La2OTe2 [Ibam], temp. 300 K by r²SCAN+rVV10 -> lattice thermal conductivity (a) 1.9 W/(m K), lattice thermal conductivity (b) 1.7 W/(m K), lattice thermal conductivity (c) 3.5 W/(m K)
ordered W0.75Mo0.25S2 [P-6m2], temp. 600 K by r²SCAN+rVV10 -> lattice thermal conductivity (a) 87 W/(m K), lattice thermal conductivity (b) 87 W/(m K), lattice thermal conductivity (c) 0.71 W/(m K)